Simulation summary

1. hafnium rhodium phosphide (HfRhP) [Pnma, #62]: PET-OMat-S (machine-learned potential) V/N 15.1 Å³ per atom
2. C6H12N6O10Zn [P-1, #2]: r2SCAN+rVV10 (remark: without LO-TO splitting) highest phonon wavenumber at q = 0 (without LO–TO splitting) 3641 1/cm
3. strontium dysprosium rhodium oxide (Sr3DyRhO6) [R-3c, #167], at a temperature of 600 K: r2SCAN phonon thermal conductivity 2.8 W/(m·K), kL (no isotope scattering) 2.8 W/(m·K), lattice contribution to the thermal conductivity with 100 nm grains 2.3 W/(m·K), thermal diffusivity of the lattice 0.99 mm²/s, isochoric volumetric heat capacity 2.78 MJ/(m³ K), heat-capacity-weighted phonon–phonon linewidth in per cent of frequency 3.9
4. Zn2Al3GaO8 [R-3m]: PBEsol ε(0) 9.6
5. Hf2TlC [P63/mmc]: r2SCAN imaginary part of the interband dielectric function at 0.5 eV 18, imaginary part of the interband dielectric function at 0.75 eV 19, imaginary part of the interband dielectric function at 1 eV 27, imaginary part of the interband dielectric function at 1.25 eV 27, imaginary part of the interband dielectric function at 1.5 eV 18, imaginary part of the interband dielectric function at 2 eV 19
6. zirconium iron rhodium silicide (ZrFeRhSi2) [I-4m2, #119]: r2SCAN main component Vzz of the EFG tensor at Zr -2.87 ×10²¹ V/m², asymmetry parameter of the electric field gradient at Zr 0.90, magnitude of e²qQ/h at the Zr site 12.2 MHz, highest ν_NQR(Zr) 3.28 MHz, main component Vzz of the EFG tensor at Fe 3.39 ×10²¹ V/m², asymmetry parameter of the electric field gradient at Fe 0.21
7. L12 TaCo3 [Pm-3m]: LAK heat of formation 0.16 eV atom⁻¹
8. scandium magnesium tin carbide (Sc4MgSnC2) [P-6m2, #187]: r2SCAN R at λ = 450 nm 39 %, R at λ = 550 nm 49 %, R at λ = 633 nm 52 %, R at λ = 650 nm 52 %
9. silver manganese selenide (AgMn4Se8) [F-43m, #216]: HSE06 calculated Eg (one spin channel) 1.90 eV
10. InMoSbO6 [P4_2nm, #102]: r2SCAN shifted to the HSE06 gap n(0) 2.20, clamped-ion dielectric permittivity ε(∞) 4.83, optical constant n at 589 nm 2.72, birefringence Δn at long wavelengths 0.162, optical birefringence at 589 nm 0.624, threshold energy for direct absorption of 1 per micrometer 2.03 eV
11. RuGa6 intermetallic [Cmcm, #63]: r2SCAN imaginary part of the interband dielectric function at 3 eV 30, imaginary part of the interband dielectric function at 5 eV 9.4
12. cadmium thallium bismuth arsenide (Cd4TlBiAs4) [P2/m, #10], (101) facet: r2SCAN WF 4.09 eV
13. Cu2CdSnTe4(001) [I-42m] with a CoSi2(111) [Fm-3m] overlayer: r2SCAN+rVV10 (remark: this method failed a lab check: work of separation) interface separation energy 0.89 J m⁻²
14. largely disordered Ca3Hf/amorphous ZrO2 interface, interfacial oxygen 4.5 nm⁻²: r2SCAN (remark: a learned potential made the glass) Φm,vac (separated metal slab) 2.956 eV
15. BaPtGe3 [I4mm]: SOGGA11 density of electronic states g(E) within roughly 0.2 eV on either side of the Fermi level 0.359 states/eV per atom
16. Pt(001)/LaOBr(001): r2SCAN+rVV10 (remark: this method failed a lab check: a work of adhesion's change between two substrates) work of interfacial separation per unit area 0.600 J m⁻², effective work of adhesion min(W_sep, 2γ_metal) 0.598 J m⁻², contact angle 140 °
17. cupric fluoride [Pbcn, #60]: r2SCAN shifted to the HSE06 gap threshold energy for direct absorption of 1 per micrometer 4.92 eV, calculated absorption onset energy minus bandgap 0.07 eV, threshold energy for direct absorption of 10 per micrometer 4.98 eV, α_direct at λ = 589 nm 0.00 per μm, ideal solar cell efficiency for a 0.5 μm thick absorber with direct absorption only 0.0 %
18. amorphous AsSeS (atomic ratio As:Se:S = 10:60:30): r2SCAN+rVV10 (remark: a learned potential made the glass) volumetric mass density 3.61 g/cm^3
19. CrFe2Ir intermetallic [I4/mmm, #139]: r2SCAN Cr 3d partial density of states at the Fermi level per eV per Cr atom 0.74, Fe 3d partial density of states at the Fermi level per eV per Fe atom 0.77, Ir 5d partial density of states at the Fermi level per eV per Ir atom 0.46
20. amorphous Cu–Zr (59 at.% Cu and 41 at.% Zr): r2SCAN (remark: a learned potential made the glass) harmonic cV at 500 K 0.327 J g⁻¹ K⁻¹, harmonic cV at 600 K 0.329 J g⁻¹ K⁻¹
21. α-uranyl dihydroxide: r2SCAN+rVV10 elastic constant C44 10.3 GPa, elastic constant C55 61.1 GPa, elastic constant C66 13.7 GPa
22. NbPt7 intermetallic [C2/m, #12]: r2SCAN absorption cross section per unit volume of a small sphere in water from 400 to 700 nm 9.2 μm²/μm³, absorption cross section per unit volume of a small sphere in water from 700 to 1350 nm 2.5 μm²/μm³
23. TaRu2Au [P4/mmm]: r2SCAN ⟨V_Bader⟩(Ta) 12.4 Å^3, ⟨V_Bader⟩(Ru) 15.3 Å^3, ⟨V_Bader⟩(Au) 17.4 Å^3
24. tantalum molybdenum carbide (Ta3Mo2C4) [P-3m1, #164]: r2SCAN heat of formation -0.47 eV atom⁻¹
25. K2ZnBr4 [P21]: r2SCAN+rVV10 hydrostatic pressure coefficient of the energy gap -19.3 meV/GPa, calculated volumetric deformation potential of the energy gap 0.27 eV, calculated hydrostatic deformation potential of the lowest direct gap (dE/d ln V) 0.27 eV, bulk modulus B 14.3 GPa
26. wurtzite CdTe [P63mc], Y on Cd's site: r2SCAN+rVV10 with HSE06 band edges (0/1+) donor level above the valence band 1.60 eV, (0/1+) donor level below the conduction band 0.02 eV
27. Cd3Al3Bi3SeS2 [Cm, #8], in the Cd3Ga3Bi3SeS2 lattice: r2SCAN average nearest-neighbor distance ⟨dNN⟩ 2.507 Å, mean first-shell distance ⟨R⟩ for the Al site 2.519 Å
28. Ca2BiIrO8 [Cmmm], holes: HSE06 + spin-orbit coupling Seebeck coefficient α for a doping density of 1e+18/cm³ at 300 K 669 μV K⁻¹, Seebeck coefficient α for a doping density of 1e+19/cm³ at 300 K 471 μV K⁻¹, Seebeck coefficient α for a doping density of 1e+20/cm³ at 300 K 275 μV K⁻¹, Seebeck coefficient α for a doping density of 1e+21/cm³ at 300 K 95 μV K⁻¹
29. NaInP2O7 [C2, #5]: r2SCAN convex hull distance ΔE_hull 9 meV per atom, cohesive energy (E_coh) 5.09 eV atom⁻¹, crystal density 3.92 g/cm^3
30. BaMn6O12 [C2/m]: r2SCAN+U elastic constant C11 214 GPa, elastic constant C12 77.2 GPa, elastic constant C13 113 GPa, elastic constant C22 343 GPa, elastic constant C23 98.7 GPa, elastic constant C33 236 GPa
31. BaVPO6 [P312, #149]: MS1 heat of formation -2.53 eV atom⁻¹
32. Zr2PtAl3 intermetallic [R-3m, #166]: r2SCAN ⟨V_Bader⟩(Zr) 16.1 Å^3, ⟨V_Bader⟩(Pt) 31.0 Å^3, ⟨V_Bader⟩(Al) 13.4 Å^3